According to r²SCAN, VNi7 (P-6m2) has a smallest nickel–nickel separation d_min of 2.46 Å and a first-neighbor distance r(V–Ni) of 2.47 Å. At the r²SCAN level, orthorhombic Ti₆Pd₅Sb (Cmmm, #65) shows a first-neighbor distance r(Ti–Pd) of 2.73 Å, a smallest palladium–palladium separation d_min of 2.81 Å and a first-neighbor distance r(Pd–Sb) of 2.86 Å. At the r²SCAN level, orthorhombic Pd₃Ag₄Au (Immm, #71) shows a first-neighbor distance r(Pd–Ag) of 2.75 Å and a first-neighbor distance r(Pd–Au) of 2.78 Å. At the r²SCAN level, monoclinic Y₂Ag₃MgSe₆ (C2/m, #12) shows a first-neighbor distance r(Mg–Se) of 2.69 Å, a first-neighbor distance r(Ag–Se) of 2.74 Å and a first-neighbor distance r(Y–Se) of 2.83 Å. At the r²SCAN level, MnBPO (Pmc21) shows a first-neighbor distance r(B–O) of 1.47 Å, a first-neighbor distance r(B–P) of 2.03 Å and a first-neighbor distance r(Mn–P) of 2.37 Å. At the r²SCAN level, tetragonal ordered Hf₀.₇₅Zr₀.₂₅O₂ (I4̄2m, #121) shows a first-neighbor distance r(Hf–O) of 2.06 Å and a first-neighbor distance r(Zr–O) of 2.07 Å. According to r²SCAN, monoclinic LiCaPuO₅ (C2/c, #15) has a first-neighbor distance r(Pu–O) of 1.89 Å, a first-neighbor distance r(Li–O) of 1.92 Å and a first-neighbor distance r(Ca–O) of 2.28 Å. According to r²SCAN, tetragonal Mg₄Ni₃In₈ (P4̄m2, #115) has a first-neighbor distance r(Ni–In) of 2.57 Å, a first-neighbor distance r(Mg–Ni) of 2.71 Å and a smallest indium–indium separation d_min of 3.09 Å. According to r²SCAN, monoclinic ordered ScHf₀.₇₅Zr₀.₂₅ (C2/m, #12) has a first-neighbor distance r(Sc–Hf) of 3.15 Å and a first-neighbor distance r(Sc–Zr) of 3.19 Å. According to r²SCAN, orthorhombic ordered Mg₀.₄Zn₀.₆ (Fdd2, #43) has a smallest zinc–zinc separation d_min of 2.47 Å and a first-neighbor distance r(Mg–Zn) of 2.78 Å. At the r²SCAN level, Li15MgCd4 (P4/mmm) shows a first-neighbor distance r(Li–Cd) of 2.93 Å, a smallest lithium–lithium separation d_min of 2.94 Å and a first-neighbor distance r(Li–Mg) of 3.02 Å. At the r²SCAN level, monoclinic Mg₄Pd₂Au₃ (C2/m, #12) shows a first-neighbor distance r(Mg–Au) of 2.72 Å and a first-neighbor distance r(Mg–Pd) of 2.74 Å.